First-principles data

- monoclinic Hf₂VSSe₅ in Cm: r2SCAN+D3(BJ) total magnetic moment per atom 0.13 Bohr magnetons per atom
- rhombohedral ordered SnGe₁.₅Si₀.₅N₄ in R3m, under uniaxial strain of -1.5% in the [0001] direction: r2SCAN (remark: without LO-TO splitting) highest Γ-point phonon frequency 917 cm-1
- monoclinic WAs₂ in C2/m, under biaxial strain of -0.5% in the (001) plane: CHGNet 0.3.0 (machine-learned potential) lowest zone-centre optic mode frequency (negative when imaginary) 72.37 cm-1
- rock-salt CeAs: r2SCAN ΔH_f -1.75 eV/atom [measured: formation enthalpy -68.9 kcal/mol (NaCl structure)]
- monoclinic ZrSrBaS₄ in P2₁/m: PET-MAD-S 1.6 (machine-learned potential) ΔH_f -2.16 eV/atom
- hexagonal Al₃Co (202̄1) surface in P6₃/mmc, treated as non-magnetic: r2SCAN surface energy γ 1.66 J m⁻²
- tetragonal ordered Sn₀.₅Si₀.₅O₂ in I4₁/amd: r2SCAN m*_DOS,e 0.30 m_0, density of states effective mass of holes m_dh 2.99 m_0, smallest vertical gap to the next band up among states near the conduction band edge 1.94 eV, electron effective mass in the lightest direction 0.30 m_0, electron effective mass in the heaviest direction 0.32 m_0, energy of the lowest opposite-spin conduction state above the conduction band minimum 0.00 eV
- trigonal CuTe in P3m1: r2SCAN+D4 incompressibility 52 GPa
- hexagonal Mo₅Si₃ in P6₃/mcm: r2SCAN ⟨V_Bader⟩(Mo) 14.8 Å³, ⟨V_Bader⟩(Si) 13.8 Å³
- monoclinic ordered BaGe₂Te₁.₅Se₃.₅ in Cc: r2SCAN+rVV10 largest principal value of the r2SCAN BTE lattice thermal conductivity tensor at room temperature 0.28 W m-1 K-1
- orthorhombic CuPt₆Mg₅ in Immm: r2SCAN (remark: metallic, and in good metals electrons carry most of the heat) K/μ 2.35, compressional wave velocity 4.32 km s⁻¹, shear-wave speed c_s 2.25 km s⁻¹, average sound velocity 2.52 km s⁻¹, T_Debye 303 K, minimum lattice thermal conductivity κ_min 0.80 W m-1 K-1
- cubic PtMg₃N in Pm3̄m: r2SCAN electric field gradient (EFG) V_zz at magnesium nuclei -4.02 ×10²¹ V/m², asymmetry parameter of the electric field gradient at Mg 0.00, magnitude of the Mg quadrupole coupling constant 19.4 MHz, maximum magnesium nuclear quadrupole resonance (NQR) frequency 5.81 MHz, electric field gradient (EFG) V_zz at platinum nuclei 0.00 ×10²¹ V/m², electric field gradient (EFG) V_zz at nitrogen nuclei 0.00 ×10²¹ V/m²